Calculated properties

Task: estimate the HSE06 + spin-orbit coupling result for holes in tetragonal ZnBeSe$_2$ in I-42d, tetragonal.
Answer: Seebeck coefficient S at T = 600 K and doping concentration 1e+18 cm⁻³ 597 μV K⁻¹, Seebeck coefficient S at T = 600 K and doping concentration 1e+19 cm⁻³ 400 μV K⁻¹, Seebeck coefficient S at T = 600 K and doping concentration 1e+20 cm⁻³ 213 μV K⁻¹ and Seebeck coefficient S at T = 600 K and doping concentration 1e+21 cm⁻³ 84 μV K⁻¹

Q: What does r²SCAN+rVV10 shifted to the HSE06 gap give for rhombohedral RbAuI$_2$ in R-3m, rhombohedral?
A: The RI (long-wavelength limit) is 1.68, the high-frequency dielectric constant is 2.83, the refractive index at 589 nm is 1.73, the birefringence Δn at long wavelengths is 0.274, the birefringence at a wavelength of 589 nm is 0.310 and the V-number is 23.

Q: What does HSE give for a complex of a substitutional P impurity at the Ge site and a substitutional Hf impurity at the Ge site (P$_{Ge}$–Hf$_{Ge}$) in α-quartz GeO$_2$ in P3$_1$21, trigonal (remark: the host may rearrange around Hf_Ge–P_Ge(-1))?
A: The net spin moment at charge -1 is 0 Bohr magnetons.

Task: estimate the r²SCAN+rVV10 result for monoclinic C$_9$H$_6$Cl$_2$N$_2$S in P2$_1$/c, monoclinic.
Answer: S 3p PDOS per atom integrated over occupied states 3.8, occupied S 3p band center relative to the valence band maximum -4.00 eV, Cl 3p PDOS per atom integrated over occupied states 5.1 and occupied Cl 3p band center relative to the valence band maximum -4.11 eV

Task: estimate the r²SCAN+rVV10 result for trigonal Cs$_3$PbGe$_2$Br$_9$ in P-3m1, trigonal.
Answer: distance between the nearest germanium and bromine atoms 2.73 Å, distance between the nearest lead and bromine atoms 2.94 Å and distance between the nearest cesium and bromine atoms 3.94 Å

Task: estimate the r²SCAN result for the (11-23) surface of β-LaSc$_3$(BO$_3$)$_4$ in R32, rhombohedral (O-terminated, with 2 O and B beneath, from the bulk band edges).
Answer: CBM depth below vacuum 1.60 eV

Q: What does r²SCAN with HSE06 band edges give for Al on Zn's site in BaZn(BO3)F in P-6?
A: The (+/-) transition level above the valence band is 4.97 eV and the (+/-) transition level below the conduction band is 0.50 eV.

Q: What does r²SCAN give for MnFeIr6 in P4/mmm?
A: The elastic shear modulus is 163 GPa, the elastic modulus (E) is 413 GPa, the Poisson ratio (ν) is 0.27, the ρ$_{calc}$ is 18.9 g/cm^3, the bulk modulus (K) is 295 GPa and the elastic anisotropy index Aᵁ is 0.56.

Task: estimate the r²SCAN result for WNi4Pt4 in I4/mmm.
Answer: tungsten 5d density of states at the Fermi energy per eV per tungsten atom 0.63, nickel 3d density of states at the Fermi energy per eV per nickel atom 1.37 and platinum 5d density of states at the Fermi energy per eV per platinum atom 0.55

Q: What does r²SCAN give for LaMg4Rh2 in P42/mnm?
A: The maximum ρλ over the transport axes is 23.1 ×10⁻¹⁶ Ω m².

Task: estimate the HSE result for orthorhombic Sc$_2$S$_2$Te in Immm, orthorhombic (+1.5% biaxial strain in the (100) plane).
Answer: calculated energy gap 1.54 eV

Task: estimate the BEEF-vdW result for cubic SrTiO3 in Pm-3m.
Answer: bulk modulus B 163 GPa
Experiment gives it a bulk modulus of 179 GPa.